* B2 ZrPd [Pm3̄m]: r²SCAN+rVV10 calculated density 8.92 g/cm3, formation energy ΔEcp relative to the most competing phases 100 meV atom⁻¹, atomization energy per atom 5.79 eV per atom, electronic DOS g(EF) 1.08 per eV per atom